According to r²SCAN+U, Co2GeO3 (P-1) has an E_hull of 261 meV per atom and a ρ of 5.29 g/cc. At the r²SCAN+rVV10 level, Al(SH)S (Pm) shows an E_hull of 46 meV per atom, a cohesive energy of 3.87 eV atom⁻¹ and a ρ of 1.98 g/cc. According to DFT-r2SCAN, MnN (manganese nitride) (P-1) has an E_hull of 68 meV per atom, a cohesive energy of 4.53 eV atom⁻¹ and a ρ of 5.06 g/cc. According to r²SCAN+rVV10, Ag2HgSiTeS3 (Cm) has an E_hull of 68 meV per atom, a cohesive energy of 3.27 eV atom⁻¹, a ρ of 5.84 g/cc and a ΔEf with SOC of -0.319 eV atom⁻¹. At the DFT-r2SCAN level, GeB3 (Imma) shows an E_hull of 0.0 meV per atom, a cohesive energy of 5.63 eV atom⁻¹ and a ρ of 4.10 g/cc. According to r²SCAN+U, NaPu2Cl8 (sodium plutonium chloride) (P-1) has an E_hull of 25 meV per atom and a ρ of 4.15 g/cc. At the r²SCAN+U level, BaMgCrF7 (barium magnesium chromium fluoride) (P21/c) shows an E_hull of 8 meV per atom and a ρ of 4.46 g/cc. At the DFT-r2SCAN level, Ra2GdBiO6 (R-3) shows an E_hull of 0.0 meV per atom, a cohesive energy of 5.21 eV atom⁻¹, a ρ of 9.09 g/cc and a ΔEf with SOC of -2.529 eV atom⁻¹. At the r²SCAN+rVV10 level, Rb3AsCl7 (P4/mbm) shows an E_hull of 51 meV per atom, a cohesive energy of 2.95 eV atom⁻¹ and a ρ of 2.99 g/cc. At the DFT-r2SCAN level, RaSi2O2N2 (Pbcn) shows an E_hull of 0.0 meV per atom, a cohesive energy of 5.96 eV atom⁻¹, a ρ of 5.89 g/cc and a ΔEf with SOC of -2.238 eV atom⁻¹. At the r²SCAN+rVV10 level, PbIn6Cl8 (lead indium chloride) (R-3) shows an E_hull of 58 meV per atom, a cohesive energy of 3.01 eV atom⁻¹, a ρ of 4.11 g/cc and a ΔEf with SOC of -1.017 eV atom⁻¹. At the r²SCAN+rVV10 level, Ca2Sb2S5 (P21/c) shows an E_hull of 1 meV per atom, a cohesive energy of 4.10 eV atom⁻¹, a ρ of 3.56 g/cc and a ΔEf with SOC of -1.276 eV atom⁻¹. When it is measured, the density is 3.52 g/cm³ (X-ray density, X-ray diffraction). According to r²SCAN+rVV10, Cs4Pm3TbSe8 (cesium promethium terbium selenide) (R-3m) has an E_hull of 2 meV per atom and a ρ of 5.48 g/cc. According to DFT-r2SCAN, NaNiIO6 (P312) has an E_hull of 0.0 meV per atom, a cohesive energy of 3.51 eV atom⁻¹, a ρ of 4.62 g/cc and a ΔEf with SOC of -0.830 eV atom⁻¹. At the r²SCAN+rVV10 level, BaSc2Te4 (Cmcm) shows an E_hull of 44 meV per atom, a cohesive energy of 4.57 eV atom⁻¹, a ρ of 5.48 g/cc and a ΔEf with SOC of -1.614 eV atom⁻¹. At the r²SCAN+U level, Mn3NpO6F2 (C2/m) shows an E_hull of 51 meV per atom, a ρ of 6.01 g/cc and a ΔEf with SOC of -2.588 eV atom⁻¹. According to r²SCAN+rVV10, LuICl2 (C2/m) has an E_hull of 4 meV per atom, a cohesive energy of 4.42 eV atom⁻¹, a ρ of 4.75 g/cc and a ΔEf with SOC of -2.248 eV atom⁻¹. According to r²SCAN+rVV10, CuV2F12 (P-1) has an E_hull of 0.0 meV per atom, a cohesive energy of 4.39 eV atom⁻¹ and a ρ of 3.64 g/cc. According to r²SCAN+rVV10, C6H9KO8 (P21) has an E_hull of 153 meV per atom, a cohesive energy of 4.67 eV atom⁻¹ and a ρ of 1.96 g/cc. At the DFT-r2SCAN level, LiAl(CN2)2 (Pbcn) shows an E_hull of 0.0 meV per atom, a cohesive energy of 5.60 eV atom⁻¹ and a ρ of 2.39 g/cc. According to DFT-r2SCAN, SrZnOTe (P63mc) has an E_hull of 12 meV per atom, a cohesive energy of 3.92 eV atom⁻¹, a ρ of 5.25 g/cc and a ΔEf with SOC of -1.822 eV atom⁻¹. At the r²SCAN+U+rVV10 level, FeSn2(BO3)2 (C2/m) shows an E_hull of 152 meV per atom, a ρ of 4.84 g/cc and a ΔEf with SOC of -1.900 eV atom⁻¹. According to r²SCAN+rVV10, C18H14ClN3O3 (P-1) has an E_hull of 249 meV per atom, a cohesive energy of 5.19 eV atom⁻¹ and a ρ of 1.55 g/cc. According to DFT-r2SCAN, AgNbF6 (silver niobium fluoride) (P-31c) has an E_hull of 6 meV per atom, a cohesive energy of 4.68 eV atom⁻¹ and a ρ of 4.03 g/cc. At the DFT-r2SCAN level, CuAuSe3S (P21/m) shows an E_hull of 39 meV per atom, a cohesive energy of 3.08 eV atom⁻¹, a ρ of 6.69 g/cc and a ΔEf with SOC of -0.106 eV atom⁻¹. At the r²SCAN+rVV10 level, RbNbS6 (rubidium niobium sulfide) (Cc) shows an E_hull of 0.0 meV per atom, a cohesive energy of 4.10 eV atom⁻¹ and a ρ of 3.07 g/cc. At the r²SCAN+rVV10 level, Cs2BiCuBr6 (cesium bismuth copper bromide) (Fm-3m) shows an E_hull of 12 meV per atom, a cohesive energy of 2.98 eV atom⁻¹, a ρ of 5.14 g/cc and a ΔEf with SOC of -1.238 eV atom⁻¹. According to r²SCAN+rVV10, C12H22O6Zn (P-1) has an E_hull of 138 meV per atom, a cohesive energy of 4.40 eV atom⁻¹ and a ρ of 1.55 g/cc. According to DFT-r2SCAN, CsScMo2O8 (P-3m1) has an E_hull of 0.0 meV per atom, a cohesive energy of 5.82 eV atom⁻¹ and a ρ of 3.47 g/cc.